MACE-MPA-0 (machine-learned potential) run on Sr2TiTaO6 [P4/mmm] finished: cell volume (10 atoms) = 129.4 Å³, volume per atom = 12.94 Å³
DFT (PBEsol) run on Sr2PbSnO6 [P2_1/c, no. 14] finished: cell volume = 279.2 Å³, number of atoms in the cell = 20, volume per atom = 13.96 Å³